Within r2SCAN with HSE06 band edges, silicon incorporated on the vanadium sublattice (Si_V) in α-zinc pyrovanadate is found to have a zero-phonon line energy E_ZPL for capture of an electron by the defect with charge 0 of 2.85 eV, a lattice relaxation energy for electron capture by the 0 charge state of 0.69 eV, a mean energy of the phonons coupled to electron capture by a center of charge 0 of 75 meV and a peak emission energy Eem for electron capture at charge 0 (if radiative) of 2.16 eV.
Within r2SCAN with HSE06 band edges, nitrogen incorporated on the sulfur sublattice (N_S) in Ca2P2S6 (P2_1/c) (site 4e at 0.08 0.19 0.93) is found to have a zero-phonon line energy E_ZPL for capture of an electron by the defect with charge 0 of 3.09 eV, a lattice relaxation energy for electron capture by the 0 charge state of 0.83 eV, a mean energy of the phonons coupled to electron capture by a center of charge 0 of 51 meV, a Huang–Rhys factor (lower bound) for electron capture in the 0 charge state of 16.2, a classical CC-diagram barrier to nonradiative electron trapping by a defect of charge 0 of 1.55 eV and a peak emission energy Eem for electron capture at charge 0 (if radiative) of 2.26 eV.
Within r2SCAN with HSE06 band edges, cerium incorporated on the strontium sublattice (Ce_Sr) in Sr3InRhO6 (R-3c) (remark: further charges may be stable) is found to have a zero-phonon line energy E_ZPL for capture of an electron by the defect with charge +2 of 2.00 eV, a lattice relaxation energy for electron capture by the +2 charge state of 0.64 eV, a mean energy of the phonons coupled to electron capture by a center of charge +2 of 46 meV, a Huang–Rhys factor (lower bound) for electron capture in the +2 charge state of 13.8, a classical CC-diagram barrier to nonradiative electron trapping by a defect of charge +2 of 0.72 eV and a peak emission energy Eem for electron capture at charge +2 (if radiative) of 1.36 eV.
Strontium incorporated on the silicon sublattice (Sr_Si) in 4H-carborundum (site 2a at 0 0 0) was studied in HSE06, where its zero-phonon line (ZPL) for hole capture at q = -2 equals 1.81 eV, its structural relaxation energy after a defect of charge -2 captures a hole equals 0.44 eV, its mean energy of the phonons coupled to hole capture by a centre of charge -2 equals 62 meV, its Huang–Rhys factor S (lower bound, hole capture, q = -2) equals 7.2, its crossing-point barrier for nonradiative multiphonon hole capture by the center in charge state -2 equals 1.05 eV and its PL peak position for radiative hole capture by the -2 charge state equals 1.36 eV.
Lithium incorporated on the strontium sublattice (Li_Sr) in ordered Sr0.25Ca0.75O (Pm-3m) was studied in r2SCAN with HSE06 band edges (remark: further charges may be stable), where its zero-phonon line energy E_ZPL for capture of an electron by the defect with charge 0 equals 4.11 eV, its lattice relaxation energy for electron capture by the 0 charge state equals 0.97 eV, its mean energy of the phonons coupled to electron capture by a center of charge 0 equals 48 meV, its Huang–Rhys factor (lower bound) for electron capture in the 0 charge state equals 20.1, its classical CC-diagram barrier to nonradiative electron trapping by a defect of charge 0 equals 2.54 eV and its peak emission energy Eem for electron capture at charge 0 (if radiative) equals 3.14 eV.
The oxygen self-interstitial (O_i) in Ba2Sn3O8 (C2/m) was studied in r2SCAN with HSE06 band edges, where its zero-phonon line energy E_ZPL for capture of an electron by the defect with charge +1 equals 2.76 eV, its lattice relaxation energy for electron capture by the +1 charge state equals 1.19 eV, its mean energy of the phonons coupled to electron capture by a center of charge +1 equals 59 meV, its Huang–Rhys factor (lower bound) for electron capture in the +1 charge state equals 20.0, its classical CC-diagram barrier to nonradiative electron trapping by a defect of charge +1 equals 0.52 eV and its peak emission energy Eem for electron capture at charge +1 (if radiative) equals 1.57 eV.
Within r2SCAN with HSE06 band edges, a missing arsenic atom (v_As) in Ca3Cu2Zn2As4 (P-3m1) (site 2d at 1/3 2/3 0.39) (remark: further charges may be stable) is found to have a zero-phonon line (ZPL) for hole capture at q = -1 of 0.40 eV, a structural relaxation energy after a defect of charge -1 captures a hole of 0.47 eV, a mean energy of the phonons coupled to hole capture by a centre of charge -1 of 15 meV, a Huang–Rhys factor S (lower bound, hole capture, q = -1) of 30.8 and a crossing-point barrier for nonradiative multiphonon hole capture by the center in charge state -1 of 0.00 eV.
Zirconium incorporated on the lithium sublattice (Zr_Li) in ferroelectric lithium metaniobate (R3c) was studied in r2SCAN with HSE06 band edges (remark: further charges may be stable), where its zero-phonon line (ZPL) for hole capture at q = +2 equals 4.21 eV, its structural relaxation energy after a defect of charge +2 captures a hole equals 0.64 eV, its mean energy of the phonons coupled to hole capture by a centre of charge +2 equals 82 meV, its Huang–Rhys factor S (lower bound, hole capture, q = +2) equals 7.8, its crossing-point barrier for nonradiative multiphonon hole capture by the center in charge state +2 equals 4.99 eV and its PL peak position for radiative hole capture by the +2 charge state equals 3.57 eV.
Fluorine incorporated on the selenium sublattice (F_Se) in 2H-tungsten(IV) selenide was studied in r2SCAN+rVV10 with HSE06 band edges, where its zero-phonon line (ZPL) for hole capture at q = 0 equals 0.82 eV, its structural relaxation energy after a defect of charge 0 captures a hole equals 0.42 eV, its mean energy of the phonons coupled to hole capture by a centre of charge 0 equals 19 meV, its Huang–Rhys factor S (lower bound, hole capture, q = 0) equals 22.2, its crossing-point barrier for nonradiative multiphonon hole capture by the center in charge state 0 equals 0.10 eV and its PL peak position for radiative hole capture by the 0 charge state equals 0.40 eV.
The selenium self-interstitial (Se_i) in dialuminum triselenide (Cc) was studied in r2SCAN+rVV10 with HSE06 band edges, where its zero-phonon line (ZPL) for hole capture at q = -2 equals 2.11 eV, its structural relaxation energy after a defect of charge -2 captures a hole equals 0.70 eV, its PL peak position for radiative hole capture by the -2 charge state equals 1.41 eV and its emission FWHM at 300 K for hole capture in charge state -2 equals 0.46 eV.
Within r2SCAN with HSE06 band edges, the arsenic self-interstitial (As_i) in chalcopyrite cadmium silicon diarsenide is found to have a zero-phonon line (ZPL) for hole capture at q = 0 of 0.83 eV and a structural relaxation energy after a defect of charge 0 captures a hole of 0.50 eV.
Within DD-RSH-CAM, the nitrogen self-interstitial (N_i) in c-boron nitride is found to have a zero-phonon line energy E_ZPL for capture of an electron by the defect with charge 0 of 2.74 eV, a lattice relaxation energy for electron capture by the 0 charge state of 0.74 eV, a mean energy of the phonons coupled to electron capture by a center of charge 0 of 154 meV, a Huang–Rhys factor (lower bound) for electron capture in the 0 charge state of 4.8, a classical CC-diagram barrier to nonradiative electron trapping by a defect of charge 0 of 1.35 eV and a peak emission energy Eem for electron capture at charge 0 (if radiative) of 2.00 eV.
F on I's site in Nb3TeI7 (P3m1) (site 3d at 0.83 0.17 0.74) was studied in r2SCAN+rVV10 with HSE06 band edges, where its zero-phonon line energy E_ZPL for capture of an electron by the defect with charge +1 equals 0.91 eV, its lattice relaxation energy for electron capture by the +1 charge state equals 0.22 eV, its mean energy of the phonons coupled to electron capture by a center of charge +1 equals 25 meV and its peak emission energy Eem for electron capture at charge +1 (if radiative) equals 0.69 eV.
Within r2SCAN with HSE06 band edges, Hf on Cu's site in Cu2HfSe3 (C2/m) (site 4i at 0.04 0 0.16) (remark: further charges may be stable) is found to have a zero-phonon line (ZPL) for hole capture at q = +2 of 0.50 eV, a structural relaxation energy after a defect of charge +2 captures a hole of 0.36 eV, a mean energy of the phonons coupled to hole capture by a centre of charge +2 of 16 meV, a Huang–Rhys factor S (lower bound, hole capture, q = +2) of 22.0 and a crossing-point barrier for nonradiative multiphonon hole capture by the center in charge state +2 of 0.01 eV.
B on As's site in cristobalite-type BAsO4 (I-4) was studied in r2SCAN with HSE06 band edges (remark: further charges may be stable), where its zero-phonon line (ZPL) for hole capture at q = -2 equals 3.74 eV, its structural relaxation energy after a defect of charge -2 captures a hole equals 0.82 eV, its mean energy of the phonons coupled to hole capture by a centre of charge -2 equals 113 meV, its Huang–Rhys factor S (lower bound, hole capture, q = -2) equals 7.2, its crossing-point barrier for nonradiative multiphonon hole capture by the center in charge state -2 equals 2.60 eV and its PL peak position for radiative hole capture by the -2 charge state equals 2.92 eV.
Within r2SCAN with HSE06 band edges, Zr on Y's site in SrYF5 (C2/c) is found to have a zero-phonon line (ZPL) for hole capture at q = 0 of 7.08 eV, a structural relaxation energy after a defect of charge 0 captures a hole of 1.61 eV, a mean energy of the phonons coupled to hole capture by a centre of charge 0 of 52 meV, a Huang–Rhys factor S (lower bound, hole capture, q = 0) of 31.2, a crossing-point barrier for nonradiative multiphonon hole capture by the center in charge state 0 of 4.65 eV and a PL peak position for radiative hole capture by the 0 charge state of 5.47 eV.
Within r2SCAN+rVV10 with HSE06 band edges, S vacancy in BiSbS3 (Pnma) (site 4c at 0.32 0.25 0.21) (remark: further charges may be stable) is found to have a zero-phonon line energy E_ZPL for capture of an electron by the defect with charge +1 of 1.01 eV, a lattice relaxation energy for electron capture by the +1 charge state of 0.56 eV, a mean energy of the phonons coupled to electron capture by a center of charge +1 of 16 meV, a Huang–Rhys factor (lower bound) for electron capture in the +1 charge state of 35.1, a classical CC-diagram barrier to nonradiative electron trapping by a defect of charge +1 of 0.09 eV and a peak emission energy Eem for electron capture at charge +1 (if radiative) of 0.45 eV.
Sulfur incorporated on the chlorine sublattice (S_Cl) in Na3OCl (Pm-3m) was studied in r2SCAN with HSE06 band edges (remark: further charges may be stable), where its zero-phonon line energy E_ZPL for capture of an electron by the defect with charge 0 equals 2.24 eV, its lattice relaxation energy for electron capture by the 0 charge state equals 1.07 eV, its mean energy of the phonons coupled to electron capture by a center of charge 0 equals 29 meV, its Huang–Rhys factor (lower bound) for electron capture in the 0 charge state equals 36.8, its classical CC-diagram barrier to nonradiative electron trapping by a defect of charge 0 equals 0.32 eV and its peak emission energy Eem for electron capture at charge 0 (if radiative) equals 1.17 eV.
The barium self-interstitial (Ba_i) in BaZn2(PO4)2 (P2_1/c) was studied in r2SCAN with HSE06 band edges (remark: further charges may be stable), where its zero-phonon line (ZPL) for hole capture at q = +1 equals 4.18 eV, its structural relaxation energy after a defect of charge +1 captures a hole equals 2.37 eV, its PL peak position for radiative hole capture by the +1 charge state equals 1.82 eV and its emission FWHM at 300 K for hole capture in charge state +1 equals 0.90 eV.
The silver self-interstitial (Ag_i) in silver tantalate (R-3c) was studied in r2SCAN with HSE06 band edges, where its zero-phonon line energy E_ZPL for capture of an electron by the defect with charge +2 equals 1.79 eV, its lattice relaxation energy for electron capture by the +2 charge state equals 0.97 eV, its mean energy of the phonons coupled to electron capture by a center of charge +2 equals 57 meV, its Huang–Rhys factor (lower bound) for electron capture in the +2 charge state equals 16.9 and its classical CC-diagram barrier to nonradiative electron trapping by a defect of charge +2 equals 0.17 eV.
Within r2SCAN with HSE06 band edges, Tm on Sn's site in SnGeO4 (Cmmm) (remark: further charges may be stable) is found to have a zero-phonon line energy E_ZPL for capture of an electron by the defect with charge 0 of 2.19 eV, a lattice relaxation energy for electron capture by the 0 charge state of 1.10 eV, a mean energy of the phonons coupled to electron capture by a center of charge 0 of 57 meV, a Huang–Rhys factor (lower bound) for electron capture in the 0 charge state of 19.3, a classical CC-diagram barrier to nonradiative electron trapping by a defect of charge 0 of 0.27 eV and a peak emission energy Eem for electron capture at charge 0 (if radiative) of 1.09 eV.
The oxygen self-interstitial (O_i) in scheelite-type yttrium orthotantalate was studied in r2SCAN with HSE06 band edges, where its zero-phonon line energy E_ZPL for capture of an electron by the defect with charge 0 equals 3.53 eV.
A missing nitrogen atom (v_N) in strontium nitride fluoride (Fd-3m) was studied in r2SCAN with HSE06 band edges, where its zero-phonon line (ZPL) for hole capture at q = +1 equals 1.31 eV, its structural relaxation energy after a defect of charge +1 captures a hole equals 0.51 eV, its mean energy of the phonons coupled to hole capture by a centre of charge +1 equals 39 meV, its Huang–Rhys factor S (lower bound, hole capture, q = +1) equals 13.0, its crossing-point barrier for nonradiative multiphonon hole capture by the center in charge state +1 equals 0.32 eV and its PL peak position for radiative hole capture by the +1 charge state equals 0.80 eV.
A missing oxygen atom (v_O) in low carnegieite (NaAlSiO4) (site 4a at 0.24 0.35 0.4) was studied in r2SCAN with HSE06 band edges (remark: further charges may be stable), where its zero-phonon line energy E_ZPL for capture of an electron by the defect with charge +2 equals 3.55 eV, its lattice relaxation energy for electron capture by the +2 charge state equals 2.82 eV, its mean energy of the phonons coupled to electron capture by a center of charge +2 equals 13 meV, its Huang–Rhys factor (lower bound) for electron capture in the +2 charge state equals 213.5 and its classical CC-diagram barrier to nonradiative electron trapping by a defect of charge +2 equals 0.05 eV.
Within r2SCAN with HSE06 band edges, In on Pr's site in PrInO3 (Pnma) (remark: further charges may be stable) is found to have a zero-phonon line (ZPL) for hole capture at q = -2 of 3.54 eV, a structural relaxation energy after a defect of charge -2 captures a hole of 0.94 eV, a mean energy of the phonons coupled to hole capture by a centre of charge -2 of 49 meV, a Huang–Rhys factor S (lower bound, hole capture, q = -2) of 19.0, a crossing-point barrier for nonradiative multiphonon hole capture by the center in charge state -2 of 1.80 eV and a PL peak position for radiative hole capture by the -2 charge state of 2.60 eV.
A hydrogen interstitial defect (H_i) in double perovskite NaCa2IO6 was studied in r2SCAN with HSE06 band edges (remark: further charges may be stable), where its zero-phonon line (ZPL) for hole capture at q = -1 equals 3.35 eV, its structural relaxation energy after a defect of charge -1 captures a hole equals 1.32 eV, its PL peak position for radiative hole capture by the -1 charge state equals 2.03 eV and its emission FWHM at 300 K for hole capture in charge state -1 equals 0.71 eV.
Within r2SCAN with HSE06 band edges, aluminum incorporated on the titanium sublattice (Al_Ti) in ordered Hf0.5Ti0.5O2 (P-1) (remark: further charges may be stable) is found to have a zero-phonon line energy E_ZPL for capture of an electron by the defect with charge 0 of 3.83 eV, a lattice relaxation energy for electron capture by the 0 charge state of 1.14 eV, a mean energy of the phonons coupled to electron capture by a center of charge 0 of 52 meV, a Huang–Rhys factor (lower bound) for electron capture in the 0 charge state of 21.8, a classical CC-diagram barrier to nonradiative electron trapping by a defect of charge 0 of 1.59 eV and a peak emission energy Eem for electron capture at charge 0 (if radiative) of 2.69 eV.
The tin self-interstitial (Sn_i) in 2H-stannic sulfide was studied in r2SCAN+rVV10 with HSE06 band edges (remark: further charges may be stable), where its zero-phonon line energy E_ZPL for capture of an electron by the defect with charge +3 equals 1.58 eV, its lattice relaxation energy for electron capture by the +3 charge state equals 0.18 eV, its mean energy of the phonons coupled to electron capture by a center of charge +3 equals 32 meV, its Huang–Rhys factor (lower bound) for electron capture in the +3 charge state equals 5.6 and its peak emission energy Eem for electron capture at charge +3 (if radiative) equals 1.40 eV.
Within r2SCAN+rVV10 with HSE06 band edges, fluorine incorporated on the oxygen sublattice (F_O) in C9H7NO4Zn (C2/c) (site 8f at 0.06 0.1 0.57) is found to have a zero-phonon line (ZPL) for hole capture at q = 0 of 3.03 eV, a structural relaxation energy after a defect of charge 0 captures a hole of 0.54 eV, a mean energy of the phonons coupled to hole capture by a centre of charge 0 of 137 meV, a crossing-point barrier for nonradiative multiphonon hole capture by the center in charge state 0 of 2.85 eV, a PL peak position for radiative hole capture by the 0 charge state of 2.49 eV and an emission FWHM at 300 K for hole capture in charge state 0 of 0.64 eV.
Fluorine incorporated on the oxygen sublattice (F_O) in Bi4V2O11 (Cm) (site 4b at 0.32 0.25 0.71) was studied in r2SCAN with HSE06 band edges (remark: further charges may be stable; The perfect crystal gains by a distortion that a defect or a carrier set off in another calculation, so it is probably unstable at 0 K, and these numbers are for the undistorted form), where its zero-phonon line (ZPL) for hole capture at q = 0 equals 2.70 eV, its structural relaxation energy after a defect of charge 0 captures a hole equals 1.02 eV, its mean energy of the phonons coupled to hole capture by a centre of charge 0 equals 63 meV, its crossing-point barrier for nonradiative multiphonon hole capture by the center in charge state 0 equals 0.69 eV, its PL peak position for radiative hole capture by the 0 charge state equals 1.68 eV and its emission FWHM at 300 K for hole capture in charge state 0 equals 0.65 eV.
Within r2SCAN+rVV10 with HSE06 band edges, a missing tellurium atom (v_Te) in Ag2SnTeS2 (Imm2) is found to have a zero-phonon line (ZPL) for hole capture at q = -1 of 0.76 eV, a structural relaxation energy after a defect of charge -1 captures a hole of 0.13 eV, a PL peak position for radiative hole capture by the -1 charge state of 0.63 eV and an emission FWHM at 300 K for hole capture in charge state -1 of 0.19 eV.
Within r2SCAN with HSE06 band edges, fluorine incorporated on the oxygen sublattice (F_O) in Ba(ClO3)2·H2O (C2/c) (site 4e at 0 0.8 0.25) (remark: further charges may be stable) is found to have a zero-phonon line (ZPL) for hole capture at q = -1 of 3.68 eV, a structural relaxation energy after a defect of charge -1 captures a hole of 1.46 eV, a mean energy of the phonons coupled to hole capture by a centre of charge -1 of 67 meV, a crossing-point barrier for nonradiative multiphonon hole capture by the center in charge state -1 of 0.85 eV, a PL peak position for radiative hole capture by the -1 charge state of 2.22 eV and an emission FWHM at 300 K for hole capture in charge state -1 of 0.79 eV.